- LaAl3(BO3)4 [R32], at 600 K: r²SCAN intragrain lattice thermal conductivity along a for a grain size of 100 nm 4.6 W m-1 K-1, phonon thermal conductivity in the b direction inside one 100 nm grain 4.6 W m-1 K-1, phonon thermal conductivity in the c direction inside one 100 nm grain 3.8 W m-1 K-1
- Mg2UO2(PO4)2 [C2/m]: r²SCAN dNN(P–O) 1.53 Å, dNN(U–O) 1.88 Å, dNN(Mg–O) 2.05 Å
- rhombohedral PtCoO2(0001)/rhombohedral GST124(0001) interface: r²SCAN+rVV10 minimum interfacial distance 2.50 Å, interface dipole barrier 0.953 eV
- Ni3InN [Pm-3m], holes in the valence band: HSE06 with spin–orbit coupling Seebeck coefficient (1e+18 cm⁻³ doping, 600 K) 15 uV/K, Seebeck coefficient (1e+19 cm⁻³ doping, 600 K) 15 uV/K, Seebeck coefficient (1e+20 cm⁻³ doping, 600 K) 15 uV/K, Seebeck coefficient (1e+21 cm⁻³ doping, 600 K) 16 uV/K
- Nb3WSn2 [Amm2]: r²SCAN density of states within about 0.2 eV of the Fermi energy 0.473 states/eV per atom
- SrTiF5 [C2/c]: SevenNet-0+D3(BJ) (machine-learned potential) formation energy from the elements -3.55 eV atom⁻¹
- Mg5PtAg4 [P4/mmm]: r²SCAN bulk modulus K 78 GPa
- ZrNiRuZn [Pmmm]: r²SCAN magnitude of the Ni quadrupole coupling constant 11.7 MHz, frequency of the uppermost Ni NQR line 6.46 MHz, Vzz at the Ru nucleus -9.71 ×10²¹ V/m², electric field gradient asymmetry η at the ruthenium nucleus 0.38, magnitude of the Ru quadrupole coupling constant 108 MHz, frequency of the uppermost Ru NQR line 31.5 MHz